| formula | symmetry | case | method | result |
|---|---|---|---|---|
| monoclinic ordered Hf0.75Zr0.25Se0.25Te1.75 | Cm | two-dimensional structure, 2 ML | r²SCAN+D3(BJ) | N(E) within ~0.2 eV of EF 0.132 states/eV per atom |
| trigonal BaMgGa2Sn2 | P-3m1 | - | r²SCAN | Sn 5s orbital occupancy per atom 1.5; normalized first moment of the occupied Sn 5s projected density of states about EF -7.27 eV; Sn 5p orbital occupancy per atom 3.1; normalized first moment of the occupied Sn 5p projected density of states about EF -2.84 eV |
| K2OsBr6 | I4/mmm | - | r²SCAN+rVV10 | ρ 4.64 g/cm3 |
| tetragonal GdZnAsO | P4/nmm | - | r²SCAN shifted to the HSE06 gap | calculated optical absorption onset relative to Eg 0.62 eV; photon energy at which the direct absorption coefficient reaches 10 μm⁻¹ 2.79 eV; direct optical absorption coefficient α at λ = 589 nm 0.47 per μm; maximum theoretical PV efficiency for a 0.5-micrometer-thick absorber (direct absorption only) 14.1 % |
| cubic Sr3BiBr3 | Pm-3m | - | PBEsol | compression modulus 27 GPa |
| triclinic NaAgZr2F11 | P-1 | - | r²SCAN | average frequency weighted by the Na partial VDOS 170 cm⁻¹; average frequency weighted by the Ag partial VDOS 157 cm⁻¹; average frequency weighted by the Zr partial VDOS 244 cm⁻¹; average frequency weighted by the F partial VDOS 277 cm⁻¹ |
| rhombohedral ordered Sc0.2Ga0.4Al0.4N | R3m | biaxial ε∥ = -1%, (0001) plane | PBEsol | lowest q = 0 optical phonon frequency ν_opt (minus sign if imaginary) 56.86 cm⁻¹ |
| monolayer PtTe2 stacked on monolayer WSe2 | - | - | r²SCAN+rVV10 with HSE06 band edges | band offset CBM(PtTe2) − CBM(WSe2) -0.423 eV |